Calculated properties

According to HSE06, orthorhombic Ni2Al (space group Cmc21) (at p = 2.5 GPa) has a lowest Γ-point phonon frequency excluding acoustic modes (imaginary reported as negative) of 85.83 1/cm. At the SevenNet-0 (machine-learned potential) level, cubic MgRuRhSi (space group F-43m) shows a lowest Γ-point phonon frequency excluding acoustic modes (imaginary reported as negative) of 100.3 1/cm. According to PBEsol, orthorhombic beryllium silicon nitride (space group Pna21) has a lowest Γ-point phonon frequency excluding acoustic modes (imaginary reported as negative) of 287.5 1/cm, a relative permittivity ε_r (electronic contribution, averaged over directions) of 4.602 and a mean long-wavelength refractive index of 2.145. According to PET-MAD-S 1.6 (machine-learned potential), Au2Ag8InSb (space group C2/m) (at 2.5 GPa) has a lowest Γ-point phonon frequency excluding acoustic modes (imaginary reported as negative) of 54.64 1/cm. At the PET-OMat-S (machine-learned potential) level, tetragonal Pd5SiP (space group P4/mmm) shows a lowest Γ-point phonon frequency excluding acoustic modes (imaginary reported as negative) of 75.16 1/cm. According to r²SCAN, orthorhombic Sn2Si2CGe3 (space group Amm2) (at p = 2 GPa) has a lowest Γ-point phonon frequency excluding acoustic modes (imaginary reported as negative) of 47.76 1/cm. According to PBEsol+D3(BJ), rhombohedral CO2 (carbon dioxide) (space group R-3m) (at p = 3 GPa) has a lowest Γ-point phonon frequency excluding acoustic modes (imaginary reported as negative) of 215.2 1/cm. According to AM05, γ-titanium aluminide (space group P4/mmm) has a lowest Γ-point phonon frequency excluding acoustic modes (imaginary reported as negative) of 275.9 1/cm. According to rVV10, ZrPtS3Te (space group P3m1) has a lowest Γ-point phonon frequency excluding acoustic modes (imaginary reported as negative) of 23.93 1/cm. At the optB88-vdW level, SnCl3Br (space group Pmn21) shows a lowest Γ-point phonon frequency excluding acoustic modes (imaginary reported as negative) of 16.69 1/cm. At the PBEsol level, wurtzite aluminum phosphide (space group P63mc) (at p = 3 GPa) shows a lowest Γ-point phonon frequency excluding acoustic modes (imaginary reported as negative) of 92.59 1/cm, an average κ_L at room temperature of 73.08 W/(m K), a κ_L (⊥ c, 300 K) of 72.62 W/(m K), a c-axis phonon thermal conductivity κ_ph at room temperature of 74.02 W/(m K) and an isotropic average of the lattice thermal conductivity tensor at room temperature in the absence of isotopic disorder of 73.08 W/(m K). When AlP (F-43m) at ambient pressure is measured, the thermal conductivity is 90 W/(m K) (300 K). When AlP (cubic, F-43m) at ambient pressure is measured, the thermal conductivity is 92 W/(m K). When AlP (zincblende, F-43m) at ambient pressure is measured, the thermal conductivity is 0.9 W/(cm K). At the PET-OMAD-S (machine-learned potential) level, tetragonal Hf2Ge2SeS (space group P4mm) shows a lowest Γ-point phonon frequency excluding acoustic modes (imaginary reported as negative) of 87.21 1/cm. According to MACE-MPA-0 (machine-learned potential), monoclinic BaCa4Te5 (space group C2/m) has a lowest Γ-point phonon frequency excluding acoustic modes (imaginary reported as negative) of 52.35 1/cm. According to PBEsol, tetragonal YCuSn (space group P4/nmm) has a lowest Γ-point phonon frequency excluding acoustic modes (imaginary reported as negative) of 70.06 1/cm, a phonon-limited in-plane resistivity ρ_ab at room temperature of 24.34 μΩ·cm, a phonon contribution to the c-axis resistivity at room temperature of 36.57 μΩ·cm, an electron-phonon coupling parameter of 0.229 and a 300 K electron mean free path of 9.640 nm. According to HSE06, tetragonal NaAuZn2Sn (space group I4mm) has a lowest Γ-point phonon frequency excluding acoustic modes (imaginary reported as negative) of 68.55 1/cm. At the MACE-MPA-0 (machine-learned potential) level, A15 iron (space group Pm-3n) shows a lowest Γ-point phonon frequency excluding acoustic modes (imaginary reported as negative) of 127.4 1/cm. At the MACE-MPA-0 (machine-learned potential) level, rhombohedral NaLi4NBr2 (space group R-3m) shows a lowest Γ-point phonon frequency excluding acoustic modes (imaginary reported as negative) of 67.13 1/cm. According to HSE06, tetragonal BaLaO (space group P4/nmm) has a lowest Γ-point phonon frequency excluding acoustic modes (imaginary reported as negative) of 17.28 1/cm. At the PBEsol level, tetragonal PdAuZn (space group I4mm) (ε_biax = +0.75% in the (001) plane) shows a lowest Γ-point phonon frequency excluding acoustic modes (imaginary reported as negative) of 99.32 1/cm. At the HSE06 level, ZnNb2B6 (space group P6/mmm) shows a lowest Γ-point phonon frequency excluding acoustic modes (imaginary reported as negative) of 127.2 1/cm. At the r²SCAN level, B4N2PAs (space group R3m) (+1.6% uniaxial strain along [11-20]) shows a lowest Γ-point phonon frequency excluding acoustic modes (imaginary reported as negative) of 159.8 1/cm. According to vdW-DF-C09, trigonal CaAu2Se2 (space group P-3m1) (keeping the CaAg2Se2 lattice) has a lowest Γ-point phonon frequency excluding acoustic modes (imaginary reported as negative) of -32.01 1/cm. According to MACE-MPA-0 (machine-learned potential), Cs4CdZnSi2 (space group C2/m) has a lowest Γ-point phonon frequency excluding acoustic modes (imaginary reported as negative) of 29.01 1/cm. According to PBEsol, tetragonal CaZnGa2Al (space group I-4m2) (ε_biax = +1.5% in the (001) plane) has a lowest Γ-point phonon frequency excluding acoustic modes (imaginary reported as negative) of 76.65 1/cm. At the PBEsol level, cubic LuNi4Cu3O12 (space group Im-3) shows a lowest Γ-point phonon frequency excluding acoustic modes (imaginary reported as negative) of 102.0 1/cm. At the MACE-MPA-0 (machine-learned potential) level, GaAl3P3N (space group Amm2) shows a lowest Γ-point phonon frequency excluding acoustic modes (imaginary reported as negative) of 80.84 1/cm. According to BEEF-vdW, trigonal BaCaAg2As2 (space group P-3m1) (ε_biax = +2% in the (11-20) plane) (remark: doubtful: differences from other cells or methods may come from unequal k-meshes, smearings or other settings) has a lowest Γ-point phonon frequency excluding acoustic modes (imaginary reported as negative) of 37.95 1/cm. At the MACE-MPA-0 (machine-learned potential) level, tetragonal Mg2GeTe4 (space group I-42m) shows a lowest Γ-point phonon frequency excluding acoustic modes (imaginary reported as negative) of 48.65 1/cm. According to PBEsol, rhombohedral Ga2Al3P3As2 (space group R3m) (ε_biax = -1% in the (0001) plane) has a lowest Γ-point phonon frequency excluding acoustic modes (imaginary reported as negative) of 48.61 1/cm, a relative permittivity ε_r (electronic contribution, averaged over directions) of 9.825 and a mean long-wavelength refractive index of 3.134. At the rVV10 level, trigonal HfSnSe3Te (space group P3m1) shows a lowest Γ-point phonon frequency excluding acoustic modes (imaginary reported as negative) of 21.06 1/cm. According to PBEsol, cubic Ba2IrO6 (space group Fm-3m) has a lowest Γ-point phonon frequency excluding acoustic modes (imaginary reported as negative) of 39.16 1/cm. According to PBEsol, tetragonal PtAl5 (space group I4/mcm) has a lowest Γ-point phonon frequency excluding acoustic modes (imaginary reported as negative) of 107.5 1/cm, a phonon-limited in-plane resistivity ρ_ab at room temperature of 29.21 μΩ·cm, a phonon contribution to the c-axis resistivity at room temperature of 8.040 μΩ·cm, an electron-phonon coupling parameter of 0.249 and a 300 K electron mean free path of 14.91 nm.